Computed values

crystal	symmetry	case	method	remark	net spin moment [μB/atom]
RbPu₃O₉	P-1	-	r2SCAN+U	-	0.54
Ba4NiTa10O30	C2	-	r2SCAN+U	-	0.04
Ru₅CoPd₃Pt	Pmm2	in the Fe₅CoPd₃Pt lattice	PBEsol	-	0.14
ZnIn2Se4	I-4	-	r2SCAN	-	0.00
CaCo12O19	P63/mmc	-	r2SCAN+U	-	0.00
Ta₃SiC₂	P6₃/mmc	-	r2SCAN	-	0.00
L12 ScGa3	Pm-3m	-	r2SCAN	-	0.00
Ti₆AuIn	Pm-3	-	r2SCAN	-	0.00
Sr₅CaRu₃H₁₈	Imm2	-	r2SCAN	-	0.00
HfCo4Ge3	I4/mmm	-	HSEsol	doubtful: it relaxed to a cell whose proportions differ from the given one's by over 8%	0.48
layered LiTiO₂	-	-	r2SCAN	the magnetic order is undecided	0.00
FePd6Au3	P21/m	-	r2SCAN	-	0.48
CaY₅Mg₆	Immm	-	r2SCAN	-	0.00
CuFe₂O₂(PO₄)₂	P2₁/c	-	r2SCAN+U	-	0.00
Gd₃Ni₃Al₂Ga	Amm2	-	PBEsol	-	2.38
Sc₃MnCo₈	R3m	-	r2SCAN	-	1.19
troilite FeS	-	-	r2SCAN	the magnetic order is undecided	0.00
CrNiSi	Pnma	spins 90° spiral	PBEsol	-	0.00
ScMgSb	P4/nmm	-	r2SCAN+rVV10	-	0.00
CoIn2Cu	P4/mmm	-	PBEsol	not the ground state	0.16
WTc4	I4/m	-	r2SCAN	-	0.00
HgWI₆	P-1	-	r2SCAN+rVV10	-	0.00
NaNiMnSe₃	P2₁/m	-	r2SCAN	-	0.37
SrNbO₂	I4/mmm	-	r2SCAN	-	0.00
FeCoSi	P3m1	(11-20) in-plane biaxial strain of -1%	r2SCAN	-	1.00
Hf₄GaC₂	Cmcm	-	r2SCAN	-	0.00
ScHf₂In₃	P4/mmm	-	r2SCAN	-	0.00
Co₆GaGe	P-6m2	-	r2SCAN	-	1.20
Y₂CoRu₃	R-3m	-	r2SCAN	-	0.14
Ba₂Cu₃AmO₆	P4/mmm	-	r2SCAN+U	-	0.00
Na₂Fe₂OS₂	I4/mmm	-	HSE06	-	1.14
CaTcF₆	R-3	-	r2SCAN	-	0.00